First-principles data

Q: What does Boltzmann equation in the hybrid HSE06 give for Mg2ZnSeS2 in Cmc21 (temperature: 300)?
A: The direction-averaged lattice thermal conductivity κ_lat at 300 K from the HSE06 phonon BTE is 11.40 W/mK, the smallest principal value of the HSE06 BTE lattice thermal conductivity tensor at 300 K is 10.48 W/mK, the max/min LTC anisotropy at 300 K (DFT-HSE06 + BTE) is 1.24, the mode-averaged relative phonon linewidth ⟨Γ/ω⟩ (HSE06 + BTE, 300 K) is 0.98 % and the wave-like tunneling fraction of κL at 300 K from the Boltzmann transport equation with HSE06 is 1.37 %.

Q: What does Boltzmann equation in the hybrid HSE06 give for LiBiTe2O8 in C2/c (temperature: 300)?
A: The direction-averaged lattice thermal conductivity κ_lat at 300 K from the HSE06 phonon BTE is 2.50 W/mK, the κL along the lowest-κL direction (HSE06, 300 K) is 0.83 W/mK, the ratio of the largest to the smallest principal lattice thermal conductivity at 300 K calculated with the HSE06 hybrid functional is 4.7, the HSE06 average phonon linewidth-to-frequency ratio at 300 K is 4.9 % and the wave-like tunneling fraction of κL at 300 K from the Boltzmann transport equation with HSE06 is 19.02 %.